Simulation summary

compound & space group & method & result \\
\hline
Pu$_{4}$KCl$_{12}$ & Im-3, No. 204 & hybrid DFT (HSE06) & calculated band-gap energy 0.00 eV \\
RbPdF3 & Pm-3m & DFT (r2SCAN) & vibrational contribution to the free energy at 50 K 35 meV atom⁻¹; vibrational contribution to the free energy at 100 K 31 meV atom⁻¹; vibrational contribution to the free energy at 200 K 12 meV atom⁻¹; vibrational contribution to the free energy at 298 K -18 meV atom⁻¹; vibrational contribution to the free energy at 600 K -150 meV atom⁻¹; vibrational contribution to the free energy at 1000 K -385 meV atom⁻¹ \\